Tm4Si2O7S3 (space group I41/amd) was studied in r2SCAN meta-GGA, where its principal component of the electric field gradient at the silicon site equals 2.82 ×10²¹ V/m² and its EFG asymmetry parameter η at the Si site equals 0.93. Within r2SCAN meta-GGA, Al3MgRh2 (space group Cmcm) is found to have a principal component of the electric field gradient at the magnesium site of 3.67 ×10²¹ V/m², an EFG asymmetry parameter η at the Mg site of 0.65, a Mg quadrupolar coupling constant CQ (absolute value) of 17.7 MHz, a highest pure quadrupole resonance frequency of magnesium of 4.95 MHz, a principal component of the electric field gradient at the rhodium site of -8.13 ×10²¹ V/m² and an EFG asymmetry parameter η at the Rh site of 0.03. HfP2S6 (space group R3) was studied in r²SCAN+rVV10, where its principal component of the electric field gradient at the hafnium site equals -11.5 ×10²¹ V/m², its EFG asymmetry parameter η at the Hf site equals 0.00, its Hf quadrupolar coupling constant CQ (absolute value) equals 935 MHz and its highest pure quadrupole resonance frequency of hafnium equals 200 MHz. Within r2SCAN meta-GGA, Ruddlesden-Popper barium orthoplumbate is found to have a principal component of the electric field gradient at the barium site of -7.79 ×10²¹ V/m², an EFG asymmetry parameter η at the Ba site of 0.00, a Ba quadrupolar coupling constant CQ (absolute value) of 44.5 MHz, a highest pure quadrupole resonance frequency of barium of 22.2 MHz, a principal component of the electric field gradient at the lead site of -15.9 ×10²¹ V/m² and an EFG asymmetry parameter η at the Pb site of 0.00. Within r2SCAN meta-GGA, LaCuZnAs2 (space group P3m1) is found to have a principal component of the electric field gradient at the lanthanum site of 0.43 ×10²¹ V/m², an EFG asymmetry parameter η at the La site of 0.00, a La quadrupolar coupling constant CQ (absolute value) of 2.13 MHz, a highest pure quadrupole resonance frequency of lanthanum of 0.457 MHz, a principal component of the electric field gradient at the copper site of 2.29 ×10²¹ V/m² and an EFG asymmetry parameter η at the Cu site of 0.00. Within r2SCAN meta-GGA, Sc3Rh4Ga (space group R-3m) is found to have a principal component of the electric field gradient at the gallium site of -0.19 ×10²¹ V/m², an EFG asymmetry parameter η at the Ga site of 0.00, a Ga quadrupolar coupling constant CQ (absolute value) of 0.781 MHz and a highest pure quadrupole resonance frequency of gallium of 0.391 MHz. FeNi2Cu (space group Pmmm) was studied in r2SCAN meta-GGA, where its principal component of the electric field gradient at the iron site equals -1.88 ×10²¹ V/m², its EFG asymmetry parameter η at the Fe site equals 0.90, its principal component of the electric field gradient at the nickel site equals 0.27 ×10²¹ V/m², its EFG asymmetry parameter η at the Ni site equals 0.06, its Ni quadrupolar coupling constant CQ (absolute value) equals 1.07 MHz and its highest pure quadrupole resonance frequency of nickel equals 0.536 MHz. Ag8GeS6 (space group Pmn21) was studied in r2SCAN meta-GGA, where its principal component of the electric field gradient at the germanium site equals 1.55 ×10²¹ V/m², its EFG asymmetry parameter η at the Ge site equals 0.31, its Ge quadrupolar coupling constant CQ (absolute value) equals 7.34 MHz and its highest pure quadrupole resonance frequency of germanium equals 1.21 MHz. Ag2MgY2 (space group P4/mbm) was studied in r2SCAN meta-GGA, where its principal component of the electric field gradient at the yttrium site equals -2.73 ×10²¹ V/m², its EFG asymmetry parameter η at the Y site equals 0.92, its principal component of the electric field gradient at the magnesium site equals 1.18 ×10²¹ V/m², its EFG asymmetry parameter η at the Mg site equals 0.00, its Mg quadrupolar coupling constant CQ (absolute value) equals 5.66 MHz and its highest pure quadrupole resonance frequency of magnesium equals 1.70 MHz. CGe2La2Ru2 (space group C2/m) was studied in r2SCAN meta-GGA, where its principal component of the electric field gradient at the lanthanum site equals 5.83 ×10²¹ V/m², its EFG asymmetry parameter η at the La site equals 0.04, its La quadrupolar coupling constant CQ (absolute value) equals 29.1 MHz, its highest pure quadrupole resonance frequency of lanthanum equals 6.23 MHz, its principal component of the electric field gradient at the ruthenium site equals 1.98 ×10²¹ V/m² and its EFG asymmetry parameter η at the Ru site equals 0.96. Within r2SCAN meta-GGA, AgNO5Te (space group Pbcn) is found to have a principal component of the electric field gradient at the tellurium site of -48.3 ×10²¹ V/m² and an EFG asymmetry parameter η at the Te site of 0.42. GaGe5La8 (space group I-4) was studied in r2SCAN meta-GGA, where its principal component of the electric field gradient at the gallium site equals -0.86 ×10²¹ V/m², its EFG asymmetry parameter η at the Ga site equals 0.00, its Ga quadrupolar coupling constant CQ (absolute value) equals 3.55 MHz and its highest pure quadrupole resonance frequency of gallium equals 1.77 MHz.